Computed values

L21 SnCuRh2 by PET-OMat (a learned potential that was trained on PBE), at its own relaxed structure and not DFT's => volume of the conventional unit cell (16 atoms) 239.7 Å³
Y2NiO4 (I4/mmm, #139) by DFT (PBEsol) (remark: doubtful) => unit-cell volume 160.6 Å³, number of formula units Z 2